First-principles data

| formula | space group | case | method | pairing energy (positive if bound) for EF at midgap [eV] | pairing energy (positive if bound) for EF at the CBM [eV] | pairing energy (positive if bound) for neutral pair from neutral constituents [eV] |
|---|---|---|---|---|---|---|
| monoclinic ZrO2 | P21/c | Cl on O's site next to Hf on Zr's site | DFT-HSE06 | 0.00 | 0.00 | 0.00 |